AuMg3 (space group P-3c1) was studied in r²SCAN (remark: metallic, and in good metals electrons carry most of the heat), where its K/G equals 1.89, its longitudinal sound velocity equals 4.41 km s⁻¹, its shear wave velocity equals 2.46 km s⁻¹, its average sound velocity equals 2.74 km s⁻¹, its Debye temperature θ_D equals 301 K and its glass limit of κ_lat equals 0.71 W m-1 K-1.